Computed values

Within r²SCAN, Ba8IrAu2Zn in P2/m is found to have a total magnetic moment per atom of 0.00 Bohr magnetons per atom.

Ir3Mn in Pm-3m, #221 was studied in r²SCAN, where its logarithmic derivative of the magnetic moment with respect to volume equals 1.13 and its bulk modulus (K) equals 285 GPa.

Within r²SCAN+U, Ca2TbUO6 in R3 is found to have an abs(m_s) on U (SOC, no 4f moments) of 0.89 Bohr magnetons and a total spin magnetization (SOC included, 4f moments excluded) of 0.95 μB per formula unit.

Zn3PbS4 in P-43m, #215 was studied in GGA-PBEsol, where its lowest zone-centre optic mode frequency (negative when imaginary) equals 53.56 cm⁻¹, its one-third of the trace of the high-frequency dielectric tensor equals 7.070, its long-wavelength index of refraction (isotropic average) equals 2.659 and its extraordinary minus ordinary refractive index equals 0.000.

Within r²SCAN+rVV10 with HSE06 band edges, a substitutional P impurity at the Si site (P_{Si}) in SiAs4Se8 in F-43m, #216 (in the growth that favours it most) is found to have a defect formation energy E^f for a mid-gap Fermi level of -0.02 eV.

NiTlNaCl6 in P-31c, #163 was studied in r²SCAN+U+rVV10, where its m_h* (ab plane) equals 5.1 m_e and its hole mass parallel to the c-axis equals 40 m_e.

Within GGA-PBEsol, CdPdAu6 in I4/mmm (at 2 GPa) (remark: doubtful) is found to have a DOS near E_F (about ±0.2 eV) of 0.304 states/eV per atom.

Within r²SCAN + spin-orbit coupling, CsRb2CuO2 in I4/mmm is found to have a bandgap (r2SCAN, SOC included) of 1.70 eV.

Within r²SCAN, ZnIr2B in P63/mmc, #194 is found to have an interband imaginary permittivity ε″ at 0.5 eV of 40, an interband imaginary permittivity ε″ at 0.75 eV of 19, an interband imaginary permittivity ε″ at 1 eV of 18, an interband imaginary permittivity ε″ at 1.25 eV of 12, an interband imaginary permittivity ε″ at 1.5 eV of 8.7 and an interband imaginary permittivity ε″ at 2 eV of 25.

Within r²SCAN+rVV10, the (0001) TbTlSe2 surface in R-3m, #166 (top layer half a plane of Tl, then Se) is found to have an outward displacement of the outermost Tl atoms relative to the slab centre of -0.38 Å.

Within BLYP, a substitutional As impurity at the Mn site (As_{Mn}) in Heusler Co2MnGe (25% As) is found to have a DOS near E_F (about ±0.4 eV) of 0.493 states/eV per atom, a spin polarisation of the electronic states near the Fermi level of 13.40 %, a total spin magnetic moment of the cell of 18.12 Bohr magnetons and a highest spin moment of any atom of 3.178 Bohr magnetons.

In the lab, RbBrCl2 (phase not stated) shows a formation enthalpy of -116.2 kcal/mol, or -1.26 eV/atom (298 K). Within RPA@r²SCAN, RbBrCl2 in R-3m, #166 (remark: doubtful: it includes the strain energy of another functional's geometry) is found to have a ΔE_f of -1.24 eV atom⁻¹.